formula	space group	system	theory	κ_L along c at room temperature (HSE06, phonon BTE) [W m⁻¹ K⁻¹]
Pt2GeO6	Pnnm, No. 58	temperature: 300	HSE06	46.87
LaRh3O6	C2/m, No. 12	temperature: 300	HSE06	10.73
ZnPd3O7	R-3, No. 148	temperature: 300	HSE06	8.92
TiSnO4	I-4m2	temperature: 300	HSE06	5.32